DFT results

With BLYP, we obtain for the cubic WPt12(001) surface (No. 204) (11.1-Å-thick slab) (remark: doubtful: it includes the strain energy of another functional's geometry) a surface energy of 1.22 J/m2.
With r²SCAN, we obtain for the tetragonal Zr5AlSn2(210) surface (No. 140) a surface energy of 1.72 J/m2.
Calculations on the (101) surface of MgCdSn2P4 (I-4) with r²SCAN yield a surface energy of 0.76 J/m2.
With r²SCAN, we obtain for the hexagonal Eu3Ge5(21-30) surface (No. 189) a surface energy of 0.81 J/m2.
Calculations on the tetragonal V8Mo(101) surface (No. 139) (8.5-Å-thick slab) with N12 (remark: doubtful: it includes the strain energy of another functional's geometry) yield a surface energy of 2.89 J/m2.
Calculations on a (110) slab of orthorhombic CsSbF4 (cesium tetrafluoroantimonate(III)) (No. 55) (top layer Cs, then F) with r²SCAN yield a surface energy of 0.21 J/m2.
Calculations on the orthorhombic Rb2AgCl3(100) surface (No. 62) (top layer Rb, then Cl (out of AgCl), Rb, Cl, Ag (out of AgCl) and Cl) with r²SCAN+rVV10 yield a surface energy of 0.34 J/m2.
With r²SCAN, we obtain for the orthorhombic ErIrGe2(103) surface (No. 71) (top layer ErGe2, then 2 Ge) a surface energy of 1.20 J/m2.